Task: estimate the r²SCAN+D3(BJ) result for TiZrSeTe3 in Pm.
Answer: DOS near EF (about ±0.4 eV) 0.357 states/eV per atom